First-principles data

C14 HfFe$_2$ | r²SCAN | smallest cell that fits diamond(001) within 2%: 76 Å² | strain at the best simple match to diamond(001): 16.7 %